Simulation summary

SrAgZn (P-6m2) / r2SCAN / Ag 4d orbital occupancy per atom 9.9 / band center ε_4d − EF of occupied Ag states -5.11 eV / Zn 3d orbital occupancy per atom 10 / band center ε_3d − EF of occupied Zn states -7.49 eV
Pt5ZnGe (P4/mmm) / r2SCAN / Ge 4p orbital occupancy per atom 2.9 / band center ε_4p − EF of occupied Ge states -4.52 eV
CaMg2Cl6·12H2O (R-3) / r2SCAN+rVV10 / O 2p orbital occupancy per atom 5.1 / mean energy of the filled oxygen 2p states measured from the valence band edge -3.46 eV / H 1s orbital occupancy per atom 0.4 / mean energy of the filled hydrogen 1s states measured from the valence band edge -6.39 eV / Cl 3p orbital occupancy per atom 5.7 / mean energy of the filled chlorine 3p states measured from the valence band edge -0.49 eV
Pd3AgBi (P21/m) / r2SCAN / Bi 6p orbital occupancy per atom 3.1 / band center ε_6p − EF of occupied Bi states -4.12 eV
CaLaGa3 (Cmcm) / r2SCAN / La 5d orbital occupancy per atom 2.0 / band center ε_5d − EF of occupied La states -1.77 eV / La 4f orbital occupancy per atom 0.1 / band center ε_4f − EF of occupied La states -1.35 eV / Ga 4s orbital occupancy per atom 1.1 / band center ε_4s − EF of occupied Ga states -6.29 eV
Ag2Sb (C2/m) / r2SCAN / Ag 4d orbital occupancy per atom 9.9 / band center ε_4d − EF of occupied Ag states -4.95 eV / Sb 5s orbital occupancy per atom 1.8 / band center ε_5s − EF of occupied Sb states -9.26 eV / Sb 5p orbital occupancy per atom 3.6 / band center ε_5p − EF of occupied Sb states -3.35 eV
β′-Mg9Si5 / r2SCAN / Si 3p orbital occupancy per atom 4.3 / mean energy of the filled silicon 3p states measured from the valence band edge -2.72 eV
Ce3Ni4Si4 (Immm) / r2SCAN / Si 3p orbital occupancy per atom 2.9 / band center ε_3p − EF of occupied Si states -2.91 eV
Y4Au3Ge (Pmm2) / r2SCAN / Ge 4p orbital occupancy per atom 3.3 / band center ε_4p − EF of occupied Ge states -2.16 eV